DFT results

Co2PdNi2 in I4mm | EAM (force field) | unit cell volume (10 atoms) 119.0 Å³
WTaS2Te2 in Pm | DFT (LDA) | unit cell volume 261.9 Å³ | number of formula units Z 2